{"compound": "Rb2PbNiF6", "space_group": "Fm-3m", "method": "r²SCAN+U", "mean Bader charge (Rb) [e]": 0.91, "mean Bader charge (Pb) [e]": 1.58, "mean Bader charge (Ni) [e]": 1.49, "mean Bader charge (F) [e]": -0.81}
{"compound": "Ta2SiGe", "space_group": "Amm2", "method": "optB88-vdW", "remark": "doubtful: it relaxed to a cell whose proportions differ from the given one's by over 8%", "formation energy [eV per atom]": -0.06}
{"compound": "AgAuSnSe4", "space_group": "Imma", "method": "r²SCAN+rVV10", "colour CIELAB (L*)": 61, "colour CIELAB (a*)": 6, "colour CIELAB (b*)": 3, "colour CIELAB (C*)": 7}
{"compound": "BaZnP2O7", "space_group": "P-1", "system": "substitutional N impurity at the O site (N_O), site 2i at 0.27 0.63 0.09, in the growth that favours it most", "method": "r²SCAN with HSE06 band edges", "formation energy with Fermi level at valence band top (charge +1) [eV]": 1.74, "formation energy with Fermi level at valence band top (charge 0) [eV]": 2.22, "formation energy with Fermi level at valence band top (charge -1) [eV]": 4.59}
{"compound": "Ca2Pt4Ge3Si", "space_group": "P-4m2", "method": "r²SCAN", "resistivity times mean free path along worst axis [×10⁻¹⁶ Ω m²]": 90.7}
{"compound": "La3Au4Si2", "space_group": "C2/m", "method": "r²SCAN", "nearest neighbours (Au–Si) [Å]": 2.52, "nearest neighbours (La–Au) [Å]": 3.21, "nearest neighbours (La–Si) [Å]": 3.24}
{"compound": "gamma-SeO2", "method": "r²SCAN+rVV10", "shear modulus [GPa]": 17, "Young's modulus [GPa]": 44}
{"compound": "La2Rh2H5", "space_group": "Imma", "method": "r²SCAN", "formation energy [eV per atom]": -0.63}
{"compound": "B11 TiCu", "system": "+2.4% biaxial strain in the (100) plane, other dimensions held", "method": "r²SCAN", "remark": "without LO-TO splitting", "highest zone-center phonon [cm⁻¹]": 291}
{"compound": "Fm-3m LiH(100) on P4mm BaTiO3(100)", "method": "r²SCAN+rVV10 with HSE06 band edges", "valence offset (film less substrate) [eV]": 1.82, "conduction offset (film less substrate) [eV]": 2.50}
{"compound": "LiLaCe2N4", "space_group": "Cmcm", "method": "r²SCAN", "electrons per atom (filled shells, Ce 4f)": 0.9, "band centre from the valence band top (filled shells, Ce 4f) [eV]": -0.92, "electrons per atom (filled shells, N 2p)": 3.9, "band centre from the valence band top (filled shells, N 2p) [eV]": -1.50}
{"compound": "junction between InAs1−xPx (x = 0.875) and In0.5625Ga0.4375As0.8125P0.1875, pseudomorphic on InP(001)", "method": "HSE06 with spin–orbit coupling", "electron barrier from the first layer into the second [eV]": -0.167, "hole barrier from the first layer into the second [eV]": -0.301, "calculated first layer's gap [eV]": 1.234, "calculated second layer's gap [eV]": 0.766}
{"compound": "La2RhPd", "space_group": "Amm2", "method": "r²SCAN", "elastic constant (C11) [GPa]": 93.2, "elastic constant (C12) [GPa]": 70.3, "elastic constant (C13) [GPa]": 76.2, "elastic constant (C22) [GPa]": 103, "elastic constant (C23) [GPa]": 53.0, "elastic constant (C33) [GPa]": 93.4}
{"compound": "HfTaMn2", "space_group": "P4/mmm", "method": "SCAN", "remark": "doubtful: it includes the strain energy of another functional's geometry", "formation energy [eV per atom]": -0.15}
{"compound": "Sr2AlRhO6", "space_group": "Fm-3m", "method": "HSE06", "calculated least direct gap [eV]": 1.15}
{"compound": "quaternary Heusler MnRhCoSn", "space_group": "F-43m", "method": "r²SCAN", "calculated band gap [eV]": 0.00}
{"compound": "γ-Mg2GeO4", "system": "substitutional F impurity at the O site (F_O), in the growth that favours it most", "method": "r²SCAN with HSE06 band edges", "formation energy with Fermi level at valence band top (charge +1) [eV]": -2.08, "formation energy with Fermi level at valence band top (charge 0) [eV]": 1.92, "formation energy with Fermi level at valence band top (charge -1) [eV]": 6.56}
{"compound": "Fr5CuBi2", "space_group": "R-3m", "method": "r²SCAN+rVV10", "volume [Å³ per atom]": 47.4}
{"compound": "Zr3O(20-21)", "space_group": "P6322", "method": "r²SCAN", "work function [eV]": 3.17}
{"compound": "Ti3NbN", "space_group": "C2/m", "method": "r²SCAN", "formation energy [eV per atom]": -0.80}
{"compound": "monoclinic ZrO2", "system": "K_i diffusion, charge state +1", "method": "r²SCAN", "remark": "this method missed its lab check", "migration barrier (along [0 1 0]) [eV]": 2.07}
{"compound": "2H-WS2", "space_group": "P63/mmc", "system": "Re–Cl complex (Re_W–Cl_S)", "method": "HSE06", "remark": "at or just beyond a band edge in HSE06", "transition level below conduction band (+2/+1) [eV]": 1.55}
{"compound": "Sr2Mg2SiN4", "space_group": "P-1", "method": "r²SCAN", "magnetic moment [μB per atom]": 0.00}
{"compound": "Ca6Te5Se", "space_group": "C2/m", "system": "CB electrons", "method": "r²SCAN with spin–orbit coupling", "Seebeck coefficient at 900 K (doping 1e+18 per cm³) [μV/K]": -630, "Seebeck coefficient at 900 K (doping 1e+19 per cm³) [μV/K]": -432, "Seebeck coefficient at 900 K (doping 1e+20 per cm³) [μV/K]": -238, "Seebeck coefficient at 900 K (doping 1e+21 per cm³) [μV/K]": -81}